We ran r2SCAN meta-GGA on W₂NiB₂ (Immm) and found that its phonon energy below which half of the resistivity at 77 K lies is 19 meV.